Simulation summary

Crystal, Space group, Theory, Result
Cd5ZnO6, C2/m, r2SCAN meta-GGA, mean phonon frequency 231 cm-1; Debye temperature of the mean phonon frequency 442 K; widest phonon gap 0 cm-1; zero point energy 42.9 meV/atom; isochoric specific heat at 298 K 0.366 J/(g K)
nickel phosphorus trisulfide, C2/m, r2SCAN+rVV10, mean phonon frequency (Ni) 156 cm-1; mean phonon frequency (P) 413 cm-1; mean phonon frequency (S) 262 cm-1
BaB2S6, Cmce, r2SCAN meta-GGA, mean phonon frequency (Ba) 67 cm-1; mean phonon frequency (B) 608 cm-1; mean phonon frequency (S) 270 cm-1
Na2C3O2, C2/c, r2SCAN meta-GGA, mean phonon frequency (Na) 172 cm-1; mean phonon frequency (C) 738 cm-1; mean phonon frequency (O) 478 cm-1
Sr2SbH, P4/nmm, r2SCAN+rVV10, mean phonon frequency (Sr) 108 cm-1; mean phonon frequency (Sb) 93 cm-1; mean phonon frequency (H) 843 cm-1
Dy(SeO3)Cl, Pnma, r2SCAN meta-GGA, mean phonon frequency (Dy) 132 cm-1; mean phonon frequency (Se) 258 cm-1; mean phonon frequency (Cl) 144 cm-1; mean phonon frequency (O) 431 cm-1
ZnPdScO4, C2/c, r2SCAN meta-GGA, mean phonon frequency (Zn) 177 cm-1; mean phonon frequency (Pd) 210 cm-1; mean phonon frequency (Sc) 268 cm-1; mean phonon frequency (O) 432 cm-1
BaTiOF4, Pbcm, r2SCAN meta-GGA, mean phonon frequency (Ba) 90 cm-1; mean phonon frequency (Ti) 351 cm-1; mean phonon frequency (O) 440 cm-1; mean phonon frequency (F) 278 cm-1
K2VBr2F4, Fmmm, r2SCAN+U, mean phonon frequency (K) 116 cm-1; mean phonon frequency (V) 319 cm-1; mean phonon frequency (Br) 97 cm-1; mean phonon frequency (F) 271 cm-1
Ba3Zr2VO9, C2/m, r2SCAN+U, mean phonon frequency (Ba) 107 cm-1; mean phonon frequency (Zr) 230 cm-1; mean phonon frequency (V) 292 cm-1; mean phonon frequency (O) 372 cm-1